DFT results

Q: What does DFT (r2SCAN) give for NaYMgMoO6 [P21]?
A: The unit cell volume is 227.4 Å³, the number of atoms in the cell is 20 and the volume per atom is 11.37 Å³.

Task: estimate the optB88-vdW result for zinc orthostannate [Cmmm].
Answer: cell volume V 172.2 Å³, number of formula units Z 2 and volume per atom 12.30 Å³

Task: estimate the DFT (PBEsol) result for ZnCd2O3 [Cc].
Answer: cell volume 347.4 Å³, number of formula units Z 4 and volume per atom 14.47 Å³

Q: What does DFT (PBEsol) give for Cs2SrZnBr6 [Fm-3m]?
A: The unit cell volume (Z = 4) is 1363 Å³ and the volume per atom is 34.07 Å³.

Task: estimate the DFT (r2SCAN) result for ScCoSi [Pnma].
Answer: unit-cell volume (Z = 4) 174.1 Å³

Q: What does r²SCAN+D3(BJ) give for Cu2CdGeSTe3 [Cm]?
A: The unit cell volume is 411.6 Å³ and the number of formula units Z is 2.

Task: estimate the r²SCAN+rVV10 result for LiGe10MoTe8Se4 [P3m1].
Answer: unit-cell volume (Z = 2) 1208 Å³

Q: What does DFT (PBE) give for Nb3V3Fe2 [R3m]?
A: The unit cell volume (hexagonal axes, Z = 3) is 342.1 Å³.

Task: estimate the PET-MAD-S 1.6+D3(BJ) (machine-learned potential) result for In2TeSe [R3m].
Answer: volume of the unit cell (hexagonal axes) 386.4 Å³ and number of formula units Z 3

Q: What does PET-OMAD-S+D3(BJ) (machine-learned potential) give for MoWO4 [P-6m2]?
A: The unit cell volume is 67.53 Å³, the number of formula units Z is 1 and the volume per atom is 11.25 Å³.

Task: estimate the PBEsol+D3(BJ) result for RbKCaH4 [I4mm].
Answer: unit cell volume (Z = 2) 262.6 Å³

Q: What does hybrid DFT (HSE06) give for Ca2YRuO6 [C2/m] (remark: not the ground state)?
A: The unit cell volume is 256.9 Å³, the number of atoms in the cell is 20 and the volume per atom is 12.84 Å³.